Calculated properties

Sn2NiO5 in P21/m was studied in r2SCAN+U+rVV10, where its V/N equals 11.9 Å^3/atom.

SnScY2C in P4/mmm was studied in r²SCAN, where its EFG Vzz (Y) equals -22.1 ×10²¹ V/m², its electric field gradient asymmetry η at the yttrium nucleus equals 0.01, its EFG Vzz (Sc) equals -12.6 ×10²¹ V/m², its electric field gradient asymmetry η at the scandium nucleus equals 0.00, its absolute value of eQV_zz/h at the scandium nucleus equals 67.3 MHz and its highest Sc NQR frequency equals 14.4 MHz.

Within r²SCAN, Ir2PrB2 in Fddd is found to have a bulk modulus K of 202 GPa.

Within r²SCAN, IrSc2O6 in P42/mnm is found to have a heat of formation of -2.42 eV/atom.

Within r2SCAN shifted to the HSE06 gap, Ra2CaWO6 in Fm-3m is found to have a lowest photon energy with direct absorption coefficient α_dir ≥ 10 μm⁻¹ of 4.79 eV, a direct absorption coefficient at 589 nm of 0.00 per μm and a theoretical maximum power conversion efficiency of a 0.5 μm thick solar cell from direct absorption of 0.0 %.

GaMnSm3S7 in P63 (calculated at 300 K) was studied in r²SCAN, where its median free path of the heat carriers equals 48 nm, its v_median of heat-carrying phonons equals 2.4 km/s and its median phonon lifetime (heat-carrying modes) equals 15 ps.

A defect pair of Mg on the Cu site and Cl on the O site in cuprite (copper(I) oxide) was studied in HSE06 (remark: Cl_O–Mg_Cu(0) can rearrange into a lower defect; Cl_O–Mg_Cu can rearrange into a lower defect), where its trap level Et − Ev (1+/0) equals 0.74 eV, its trap depth Ec − Et (1+/0) equals 1.29 eV, its trap level Et − Ev (0/1-) equals 1.76 eV and its trap depth Ec − Et (0/1-) equals 0.27 eV.

Within perturbation theory (r2SCAN), ZnCdSb3As in P41 is found to have a high-frequency dielectric constant used as input to AMSET of 12.6.